First-principles data

According to SOGGA, alpha-YC2 (-1% biaxial strain in the (001) plane) has a lowest zone-centre optic mode frequency (negative when imaginary) of 365.5 cm^-1.

At the r2SCAN+rVV10 level, I4/mmm WSi2(101) on P63/mmc BaAgSb(0001) (remark: this method failed a lab check: work of separation) shows an interface separation energy of 0.89 J/m2.

According to r2SCAN+rVV10, P-6m2 WC(10-11) on P42/n Ag4SiO4(101) has a minimum atom–atom distance between film and substrate of 1.97 Å and an interface dipole of -0.47 eV.

According to r2SCAN, Fe2Rh4ZnGa [P4/mmm] has a density of states at the Fermi energy of 0.10 per eV per atom.